First-principles data

Calculations on the 121Sb Mössbauer spectrum of Cs<sub>2</sub>Sr<sub>2</sub>SbP (#99) with r2SCAN+rVV10 yield an isomer shift against InSb (Sb) of 1.23 mm/s, a quadrupole coupling (Sb) of -2.54 mm/s, a field gradient Vzz (Sb) of 5.79 ×10²¹ V/m² and a field gradient's asymmetry (Sb) of 0.00. With r2SCAN, we obtain for the 121Sb Mössbauer spectrum of Sn<sub>2</sub>SbO<sub>6</sub> (#136) an isomer shift against InSb (Sb) of -0.65 mm/s, a quadrupole coupling (Sb) of -2.00 mm/s, a field gradient Vzz (Sb) of 4.56 ×10²¹ V/m² and a field gradient's asymmetry (Sb) of 0.58. With r2SCAN+rVV10, we obtain for the 121Sb Mössbauer spectrum of chalcopyrite GaSb<sub>0.5</sub>As<sub>0.5</sub> an isomer shift against InSb (Sb) of 0.86 mm/s, a quadrupole coupling (Sb) of 0.35 mm/s, a field gradient Vzz (Sb) of -0.80 ×10²¹ V/m² and a field gradient's asymmetry (Sb) of 0.00. Calculations on the 121Sb Mössbauer spectrum of TiNb<sub>2</sub>Sb (#40) with r2SCAN yield an isomer shift against InSb (Sb) of 3.21 mm/s, a quadrupole coupling (Sb) of -0.29 mm/s, a field gradient Vzz (Sb) of 0.67 ×10²¹ V/m² and a field gradient's asymmetry (Sb) of 0.36. With r2SCAN+rVV10, we obtain for the 121Sb Mössbauer spectrum of copper antimony disulfide (CuSbS<sub>2</sub>) (#62) an isomer shift against InSb (Sb) of -6.77 mm/s, a quadrupole coupling (Sb) of 5.83 mm/s, a field gradient Vzz (Sb) of -13.3 ×10²¹ V/m² and a field gradient's asymmetry (Sb) of 0.36.